Simulation summary

r2SCAN meta-GGA gives the scandium nickel arsenide Sc₂NiAs (space group Amm2) a unit-cell volume (Z = 2) of 141.2 Å³ and a volume per atom of 17.65 Å³.
r2SCAN meta-GGA predicts that L12 MnPt₃ (space group Pm3̄m) has a unit cell volume of 59.72 Å³, a number of formula units Z of 1 and a volume per atom of 14.93 Å³.
HSE06 hybrid DFT predicts that Mn3SiC (space group I4/mcm) (remark: doubtful) has a cell volume (20 atoms) of 235.7 Å³ and a volume per atom of 11.78 Å³.
r2SCAN+U gives the zinc manganese oxide Zn₃Mn₅O₈ (space group P1) a volume of the unit cell of 204.3 Å³ and a number of atoms in the cell of 16.
r2SCAN meta-GGA gives the yttrium scandium aluminum nitride Y₂ScAlN₄ (space group Pmmm) a unit cell volume (8 atoms) of 100.7 Å³.
r2SCAN meta-GGA gives Ni₂Pd₃Au intermetallic (space group Amm2) a unit cell volume of 168.2 Å³, a number of formula units Z of 2 and a volume per atom of 14.02 Å³.
r2SCAN+rVV10 predicts that Rb₃Ta₂AsS₁₁ (space group Cc) has a volume of the conventional unit cell of 1756 Å³, a number of atoms in the cell of 68 and a volume per atom of 25.83 Å³.
r2SCAN+D3(BJ) gives TaW₃S₆Se₂ (space group P6̄m2) a unit cell volume (Z = 1) of 226.9 Å³ and a volume per atom of 18.91 Å³.
r2SCAN+rVV10 predicts that the barium beryllium chloride BaBeCl₄ (space group P2₁/m) has a conventional cell volume of 329.9 Å³ and a number of formula units Z of 2.
MACE-MPA-0 (machine-learned potential) gives the cadmium mercury zinc telluride CdHgZnTe₃ (space group P3m1) a unit-cell volume of 207.1 Å³, a number of formula units Z of 1 and a volume per atom of 34.52 Å³.
HSE06 hybrid DFT gives HgZn₂S₂Te (space group Imm2) a volume of the unit cell of 293.4 Å³ and a number of atoms in the cell of 12.
r2SCAN+D3(BJ)-ATM gives Rb₂HfCl₄Br₂ (space group I4/m) a unit cell volume of 547.7 Å³, a number of formula units Z of 2 and a volume per atom of 30.43 Å³.
r2SCAN+rVV10 predicts that Sn₄Ge₄SeS₇ (space group P1) has a volume of the unit cell of 371.0 Å³, a number of atoms in the cell of 16 and a volume per atom of 23.19 Å³.
r2SCAN+rVV10 gives the barium indium bismuth antimonide BaIn₂BiSb (space group P2/m) a volume of the unit cell (20 atoms) of 720.6 Å³.
r2SCAN meta-GGA gives monoclinic Mg₂B₂O₅ a volume of the unit cell (Z = 4) of 342.4 Å³.
DFT-LDA gives Mg3Zn5S8 (space group Pm) a volume of the conventional unit cell of 317.5 Å³ and a number of atoms in the cell of 16.
rMS-RPBEl gives Cd3Al2P4 (space group C2/c) a unit cell volume (Z = 4) of 812.4 Å³.
PET-MAD-S 1.6 (machine-learned potential) gives ScLuAl2O6 (space group P21/c) a cell volume (Z = 2) of 220.3 Å³.
HSE06 hybrid DFT predicts that CuAuGaBO₄ (space group I4̄) has a unit cell volume of 170.2 Å³ and a number of atoms in the cell of 16.
r2SCAN meta-GGA predicts that Ca₃Sc₄Bi₄ intermetallic (space group Immm) has a volume of the conventional unit cell of 639.3 Å³ and a number of formula units Z of 2.
PET-MAD-S 1.6 (machine-learned potential) gives BaScZn (space group P4/mmm) a unit cell volume of 175.6 Å³ and a number of formula units Z of 2.
r2SCAN meta-GGA predicts that Hg2Mo2O7 (space group P-1) has a cell volume V of 332.4 Å³ and a number of atoms in the cell of 22.
GFN1-xTB (tight binding) predicts that the gallium aluminum phosphide Ga₂AlP₃ (space group P3m1) has a unit cell volume of 132.7 Å³ and a number of formula units Z of 1.
PET-OMAD-S (machine-learned potential) gives ZrTiTa₁₂ intermetallic (space group R3̄) a unit cell volume (hexagonal axes) of 747.4 Å³ and a number of formula units Z of 3.